YGa4N5 [I4/m], on the lattice of ScGa4N5 by rev-vdW-DF2 → calculated direct gap E$_{g}$,dir 1.148 eV
La$_{4}$FeSb$_{2}$Se$_{10}$ [Pbcm, no. 57] by r2SCANh (remark: in its own antiferromagnetic order) → magnetic moment 0.00 μB per atom
BaMn(PO$_{4}$)F$_{2}$ [P2$_{1}$/c, no. 14] by r2SCAN+U → rms displacement of P along the a axis at 298 K 0.078 angstrom, √⟨u_b²⟩ of P at 298 K 0.085 angstrom, square root of the c-axis mean-square displacement (MSD) of P at 298 K 0.075 angstrom, rms displacement of O along the a axis at 298 K 0.105 angstrom, √⟨u_b²⟩ of O at 298 K 0.107 angstrom, square root of the c-axis mean-square displacement (MSD) of O at 298 K 0.101 angstrom
zinc blende silicon carbide, niobium substitutional on silicon by HSE06 hybrid DFT (remark: further charges may be stable) → (+1/0) charge transition level below the CBM 0.04 eV
Y$_{4}$ScAl$_{5}$ [P4/mmm, no. 123] by r2SCAN meta-GGA → energy width ΔE of the hyperbolic window 0.00 eV, avg. Im ε$_{inter}$ for λ from 800 to 2500 nm 23
K$_{3}$U$_{2}$VTe$_{6}$ [C2/m, no. 12] by r2SCAN+rVV10 → magnetisation μ$_{0M}$ 0.23 T
Pt$_{3}$Bi$_{2}$Se$_{2}$ [I2$_{1}$3, no. 199], electrons in the conduction band by HSE06 with spin–orbit coupling → peak thermoelectric power factor per relaxation time at 300 K 0.69 ×10¹⁰ W/(m K² s), peak thermoelectric power factor per relaxation time at 600 K 1.6 ×10¹⁰ W/(m K² s), peak thermoelectric power factor per relaxation time at 900 K 1.9 ×10¹⁰ W/(m K² s)
Ba$_{4}$Zn$_{2}$SbAsBi$_{2}$ [Cm, no. 8], at the lattice parameters of Sr$_{4}$Zn$_{2}$SbAsBi$_{2}$ by r2SCAN meta-GGA → frequency of the lowest Γ-point optical mode (negative values denote imaginary frequencies) 32.64 cm⁻¹
SnHgZn$_{2}$S$_{4}$ [I$\bar{4}$2m, no. 121] by WC → directional harmonic mean hole mass ⟨1/m$_{h}$*⟩⁻¹ 1.282 m_0
spinel Sn3N4 [Fd-3m], Sn on N's site, in equilibrium with the phases into which the crystal would decompose by r2SCAN with HSE06 band edges → defect formation energy of the +3 charge state for E$_{F}$ at the valence band edge 1.21 eV, defect formation energy of the +2 charge state for E$_{F}$ at the valence band edge 2.78 eV, defect formation energy of the +1 charge state for E$_{F}$ at the valence band edge 4.38 eV, defect formation energy of the 0 charge state for E$_{F}$ at the valence band edge 6.01 eV
CaAlO(BO$_{3}$) [Ccc2, no. 37], cerium substitutional on calcium by r2SCAN with HSE06 band edges (remark: further charges may be stable) → number of unpaired electrons per defect of charge +2 0.00, number of unpaired electrons per defect of charge +1 1, number of unpaired electrons per defect of charge 0 2
CrNpSe$_{4}$ [P2/m, no. 10] by HSE06 hybrid DFT → calculated band gap E$_{g}$ 0.91 eV
Pb$_{2}$SnGeAs$_{4}$ [I$\bar{4}$, no. 82] by DFT (PBEsol) (remark: doubtful: it relaxed to a cell whose proportions differ from the given one's by over 8%) → elastic modulus C$_{11}$ 95.98 GPa, elastic modulus C$_{12}$ 55.32 GPa, elastic modulus C$_{13}$ 33.25 GPa, elastic modulus C$_{33}$ 25.29 GPa, elastic modulus C$_{44}$ 9.61 GPa
TlScCl$_{4}$ [P2/c, no. 13] by r2SCAN+rVV10 → principal EFG component V$_{zz}$ at the Tl site 7.27 ×10²¹ V/m², asymmetry parameter of the electric field gradient at Tl 0.19, principal EFG component V$_{zz}$ at the Sc site 0.65 ×10²¹ V/m², asymmetry parameter of the electric field gradient at Sc 0.15, Sc NQCC (absolute value) 3.45 MHz, highest pure quadrupole resonance frequency of scandium 0.738 MHz
strontium nitride fluoride [R3m, no. 160] by r2SCAN shifted to the HSE06 gap → calculated excess of the optical onset over the energy gap 0.14 eV, absorption threshold for vertical transitions at α = 10 μm⁻¹ 3.25 eV, direct-transition absorption coefficient α(589 nm) 0.00 per μm, limiting efficiency of a 0.5-micrometre-thick solar cell based on the direct absorption spectrum 9.9 %
ThO$_{2}$(111) with a Pt$_{2}$Si(101) overlayer by r2SCAN+rVV10 → shortest nearest-neighbour distance across the interface 2.23 angstrom, dipole potential step across the interface 1.57 eV
Sc$_{4}$NS$_{3}$ [Cmmm, no. 65] by r2SCAN meta-GGA → principal EFG component V$_{zz}$ at the N site -0.69 ×10²¹ V/m², asymmetry parameter of the electric field gradient at N 0.51, N NQCC (absolute value) 0.339 MHz, highest pure quadrupole resonance frequency of nitrogen 0.297 MHz
YCo$_{3}$Ge$_{2}$ [P6/mmm, no. 191] by r2SCAN meta-GGA → mean net atomic charge of Y from Bader analysis 1.73 e, mean net atomic charge of Co from Bader analysis -0.40 e, mean net atomic charge of Ge from Bader analysis -0.27 e
Ba$_{3}$MgPa$_{2}$O$_{9}$ [P$\bar{3}$m1, no. 164] by r2SCAN meta-GGA → splitting of the top two valence bands 0.00 eV
Fm-3m K2O(110) on I41/amd HfSiO4(101) by r2SCAN+rVV10 → interfacial work of separation 2.60 J/m2, shortest nearest-neighbour distance across the interface 1.92 angstrom, dipole potential step across the interface -2.17 eV
Cs3PCl6 [P21/c] by r2SCAN+rVV10 → mean net atomic charge of Cs from Bader analysis 0.87 e, mean net atomic charge of P from Bader analysis 1.22 e, mean net atomic charge of Cl from Bader analysis -0.64 e
CsK$_{4}$H$_{5}$ [C2/m, no. 12] by MACE-MPA-0 (machine-learned potential) → frequency of the lowest Γ-point optical mode (negative values denote imaginary frequencies) 52.66 cm⁻¹
UPd2Ge2 [I4/mmm] by r2SCAN meta-GGA → lightness in the CIE L*a*b* color space 74, CIELAB a* 0.00, CIELAB b* 4, C* 4
WPt [Pmma, no. 51] by r2SCAN meta-GGA → mean density of states in a window of roughly ±0.2 eV centred on E$_{F}$ 0.586 states/eV per atom, mean carrier speed at the Fermi energy 4.275 10⁵ m/s, direction-averaged ω$_{p}$ 5.215 eV, direction-averaged ρλ 10.43 10⁻¹⁶ Ω m²
melt-quenched amorphous SiO$_{2}$–Y$_{2}$O$_{3}$–TiO$_{2}$ (77 mol% SiO$_{2}$, 14.9 mol% Y$_{2}$O$_{3}$, 8 mol% TiO$_{2}$) by HSE06 hybrid DFT (remark: a learned potential made the glass) → calculated bandgap with tail states 5.104 eV
Pd4Sn3Ge [Pm] by r2SCAN meta-GGA → n(Ge 4s) per atom summed over filled states 1.5, band center ε_4s − E$_{F}$ of occupied Ge states -8.68 eV, n(Ge 4p) per atom summed over filled states 2.6, band center ε_4p − E$_{F}$ of occupied Ge states -3.63 eV
SrLaPt2 [P21/m] by r2SCAN meta-GGA → elastic stiffness constant C$_{46}$ 0.2 GPa
Hf3RhIrCuAl3 [P-6] by r2SCAN meta-GGA → lightness in the CIE L*a*b* color space 79, CIELAB a* 2, CIELAB b* 1, C* 2
Ag$_{6}$Mo$_{10}$O$_{33}$ [P$\bar{1}$, no. 2], hydrogen interstitial by DD-RSH-CAM (remark: further charges may be stable) → (+1/0) charge transition level above the VBM 2.60 eV, (+1/0) charge transition level below the CBM 1.65 eV
TlGeTe2 [P-421m] by r2SCAN+rVV10 → ρ$_{calc}$ 6.38 g/cm^3, energy relative to competing phases 68 meV atom⁻¹, atomisation energy per atom 2.99 eV per atom
K$_{2}$Sr$_{2}$PuO$_{6}$ [C2/m, no. 12] by r2SCAN+U → mean net atomic charge of K from Bader analysis 0.84 e, mean net atomic charge of Sr from Bader analysis 1.58 e, mean net atomic charge of Pu from Bader analysis 2.60 e, mean net atomic charge of O from Bader analysis -1.24 e
C$_{10}$H$_{10}$Cl$_{2}$N$_{2}$O$_{2}$ [P2$_{1}$, no. 4] by r2SCAN+rVV10 → mean net atomic charge of C from Bader analysis 0.34 e, mean net atomic charge of H from Bader analysis 0.10 e, mean net atomic charge of O from Bader analysis -1.19 e, mean net atomic charge of N from Bader analysis -0.75 e, mean net atomic charge of Cl from Bader analysis -0.25 e